First-principles data

Compound & Space group & System & Functional & Remark & Result \\
\hline
FrCu2ICl2 & P21/m & - & r2SCAN+rVV10 & - & nearest neighbours (Cu–Cl) 2.33 Å; nearest neighbours (Cu–I) 2.65 Å; nearest neighbours (Fr–Cl) 3.53 Å \\
amorphous Si3N4 & - & Cr on Si's site, mean over sites & DFT-HSE06 & this method missed its lab check in oxides; a learned potential made the glass; often inside a band & vertical level above valence band (charge -1 to -2) 4.48 eV; vertical level below conduction band (charge -1 to -2) -0.25 eV \\
β-Mg2P2O7 & C2/m & - & DFT-HSE06 & - & calculated band gap 7.46 eV \\
Mg2VN3 & C2/c & - & DFT-r2SCAN & - & nearest neighbours (V–N) 1.78 Å; nearest neighbours (Mg–N) 2.09 Å \\